Formula	Space group	System	Functional	Remark	Result
Sn3S2Se4	P3m1	-	rVV10	-	lowest optical phonon at the zone centre (negative if imaginary) 21.42 cm⁻¹
Sb(0001) (R-3m) covered by RuO2(110) (P4_2/mnm)	-	-	r2SCAN+rVV10	-	work of separation 0.88 J/m²; shortest distance across 2.01 Å; contact potential 1.21 eV
GeI2Cl	C2/m	-	G0W0 with spin-orbit coupling	-	calculated band gap 3.9 eV
ZnZrO3	R3c	-	r2SCAN	-	density 5.815 g/cm³; mean distance to the nearest neighbour 2.009 Å; lattice constant a 5.304 Å; lattice constant c 14.39 Å; mean distance from the Zr site to its 3 nearest neighbours 2.054 Å
YMnInTe3	Cmcm	-	r2SCAN+rVV10 shifted to the HSE06 gap	-	calculated onset above band gap 0.23 eV; onset of direct absorption at 10 per μm 2.25 eV; direct absorption at 589 nm 4.7 per μm; efficiency of an ideal solar cell 0.5 μm thick by direct absorption 24.0 %
Co4Pd6Pt4Be	I4/mmm	double counting: fixed, bands: r2scan, kelvin: 600	r2SCAN+DMFT at 600 K with a fixed double counting, paramagnetic	-	largest instantaneous local moment along one axis by DMFT 1.68 μB
BaCu2CoSe4	Ama2	at 300 K	r2SCAN	-	frequency below which heat is carried in 100 nm grains (50%) 35 cm-1; frequency below which heat is carried in 100 nm grains (90%) 89 cm-1
winstanleyite (TiTe3O8)	-	-	r2SCAN	without LO-TO splitting	highest zone-center phonon frequency 862 cm-1
Ga12TeS11	P1	-	HSE06+D3	-	net magnetic moment 0.0 μB/atom
PbZrO3/SrSnO3 heterostructure, coherently strained to (001)-oriented PbZrO3	-	-	a dielectric-dependent hybrid + SOC	this method failed a lab check: barrier for electrons	electron barrier from the first layer into the second -0.959 eV
Ni2F5	C2/m	-	r2SCAN+U	-	magnetisation 0.44 T; spin polarisation at Fermi level 100 %
WCo6Ge(111)	Fm-3m	-	r2SCAN	-	surface energy 1.9 J/m2